DFT results

Crystal & Symmetry & Case & Functional & Remark & Result & experiment \\
\hline
NbSiSe & P4/nmm, #129 & - & HSE06+D3(BJ) & doubtful: it includes the strain energy of another functional's geometry & formation energy -0.80 eV per atom & - \\
KCdAs & Pnma, #62 & - & r2SCAN+rVV10 & - & volume 25.3 Å³ per atom & - \\
hexagonal antiperovskite Ba$_{3}$SbN & P6$_{3}$/mmc, #194 & - & r2SCAN+rVV10 shifted to the HSE06 gap & - & computed onset above band gap 0.24 eV; onset of direct absorption at 10 per μm 2.02 eV; direct absorption at 589 nm 12 per μm; efficiency of an ideal solar cell 0.5 μm thick by direct absorption 24.5 % & - \\
Ag4SnSb & P4mm & - & DFT-r2SCAN & - & electrons per atom (filled shells, Ag 4d) 9.8; band centre from the Fermi level (filled shells, Ag 4d) -5.01 eV; electrons per atom (filled shells, Sn 5s) 1.7; band centre from the Fermi level (filled shells, Sn 5s) -7.13 eV; electrons per atom (filled shells, Sn 5p) 2.9; band centre from the Fermi level (filled shells, Sn 5p) -2.86 eV & - \\
SrGa$_{2}$S$_{4}$ & I422, #97 & - & DFT-r2SCAN & - & bulk over shear modulus 1.59; longitudinal sound speed 4.49 km/s; transverse sound speed 2.62 km/s; mean sound speed 2.91 km/s; Debye temperature 301 K; minimum lattice thermal conductivity 0.65 W/(m K) & - \\
USi$_{2}$ & P6/mmm, #191 & - & DFT-HSE06 & doubtful: it relaxed to a cell whose proportions differ from the given one's by over 8% & formation energy -0.23 eV per atom & USi2 (phase not stated): formation enthalpy = -31 kcal/mol (298 K) \\
Y$_{4}$Co$_{2}$Sn$_{5}$ & C2/m, #12 & - & DFT-PBEsol & - & density of states within about 0.4 eV of the Fermi level 0.662 states/eV per atom & - \\
LaAu & Pnma & - & DFT-r2SCAN & - & shear modulus 18.3 GPa; Young's modulus 50.6 GPa; Poisson ratio 0.38; density 10.1 g/cm³; hydrostatic bulk modulus 71.1 GPa; universal anisotropy index 0.51 & - \\
CaGaAlS$_{4}$ & P4/nbm, #125 & - & BLYP & - & volume 24.0 Å³ per atom & - \\
SrAg$_{2}$GeSeS$_{3}$ & P1, #1 & hole carriers & r2SCAN + spin-orbit coupling & The undoped crystal's own electrons and holes change the coefficient by 10 μV/K or more up to 10¹⁸ per cm³ at 900 K, and the second set's often at heavier doping and lower temperature too. Those values hang on the gap, and on giving electrons and holes the same relaxation time. r2SCAN usually makes a gap too narrow. HSE06 gives these bands a gap of 1.25 eV & Seebeck coefficient at 300 K (doping 1e+18 per cm³) 394 μV/K; Seebeck coefficient at 300 K (doping 1e+19 per cm³) 204 μV/K; Seebeck coefficient at 300 K (doping 1e+20 per cm³) 65 μV/K & - \\
Cu4AgAu5 & P4/mmm & - & DFT-r2SCAN & - & plasma frequency 8.20 eV; rms Fermi velocity 11.8 ×10⁵ m/s; resistivity times mean free path 8.88 ×10⁻¹⁶ Ω m²; lowest plasma frequency 7.76 eV; highest plasma frequency 8.41 eV; resistivity times mean free path along best axis 8.14 ×10⁻¹⁶ Ω m² & - \\
TaRuNiCu & Pmmm, #47 & - & MACE-MPA-0 (machine-learned potential) & without LO-TO splitting & highest zone-center phonon 238 cm⁻¹ & - \\